[HSE06 + spin-orbit coupling] cubic GeTe [Fm-3m], holes: highest power factor over relaxation time (300 K) = 56 ×10¹⁰ W/(m K² s), highest power factor over relaxation time (600 K) = 160 ×10¹⁰ W/(m K² s), highest power factor over relaxation time (900 K) = 270 ×10¹⁰ W/(m K² s)
[r2SCAN meta-GGA] tetragonal CuNi₃Sr₂Ge₄ [P4̄m2]: interband ε2 (3 eV) = 7.0, interband ε2 (5 eV) = 7.3
[r2SCAN+DMFT at 600 K with J = 0.3 eV and a fixed double counting] tetragonal Co₄Mn₃Ge [I4/mmm], j: 0.3, double counting: fixed, bands: r2scan, kelvin: 600: magnetic ions' share of the states at the poorer edge of the gap by DMFT, taken as 0 if there is no gap or a wide band sets it = 0.00 %
[r2SCAN+rVV10] rhombohedral PbTl₃Cs₃Br₈ [R3̄m]: mean Bader charge (Cs) = 0.84 e, mean Bader charge (Tl) = 0.69 e, mean Bader charge (Pb) = 1.20 e, mean Bader charge (Br) = -0.72 e
[r2SCAN-L] 2H-MoSe2 [P63/mmc]: lattice constant a = 3.331 Å, lattice constant c = 13.643 Å; vs measured: a = 3.3 Å
[HISS] RuBiPb [Fdd2] (remark: doubtful: the cell and its end members may not have kept one structure): energy of mixing from RuBi2 and RuPb2 in the Pnnm structure = 101.9 meV/atom
[r2SCAN shifted to the HSE06 gap] hexagonal PtBaS₃ [P6₃/mmc]: calculated onset above band gap = 0.64 eV, onset of direct absorption at 10 per μm = 2.36 eV, direct absorption at 589 nm = 0.42 per μm, efficiency of an ideal solar cell 0.5 μm thick by direct absorption = 14.0 %
[HSE06 + spin-orbit coupling] LaRhC2 [P41]: undoped conductivity over relaxation time (a, 300 K) = 0.14 ×10¹⁸ per Ω m s, undoped conductivity over relaxation time (a, 600 K) = 2.3 ×10¹⁸ per Ω m s, undoped conductivity over relaxation time (a, 900 K) = 7.0 ×10¹⁸ per Ω m s, undoped conductivity over relaxation time (c, 300 K) = 0.045 ×10¹⁸ per Ω m s, undoped conductivity over relaxation time (c, 600 K) = 0.61 ×10¹⁸ per Ω m s, undoped conductivity over relaxation time (c, 900 K) = 1.5 ×10¹⁸ per Ω m s
[r2SCAN meta-GGA] tetragonal GaIr₂Mn₄Si [P4̄m2]: elastic constant (C11) = 257 GPa, elastic constant (C12) = 115 GPa, elastic constant (C13) = 129 GPa, elastic constant (C33) = 232 GPa, elastic constant (C44) = 102 GPa, elastic constant (C66) = 109 GPa
[r2SCAN meta-GGA] orthorhombic Sc₇C₂Sb₃ [Cmmm]: magnetic moment = 0.00 μB per atom
[HSE06 + spin-orbit coupling] trigonal Sr₂H₃I [P3̄m1], mobile holes (h⁺): highest power factor over relaxation time (300 K) = 6.0 ×10¹⁰ W/(m K² s), highest power factor over relaxation time (600 K) = 14 ×10¹⁰ W/(m K² s), highest power factor over relaxation time (900 K) = 20 ×10¹⁰ W/(m K² s)
[r2SCAN with HSE06 band edges] tetragonal Zn₅SeS₄ [I4̄m2], Se(S), Wyckoff position 4f (0, 0.5, 0.65), growth conditions most favorable for the defect: formation energy with Fermi level in mid gap = 0.06 eV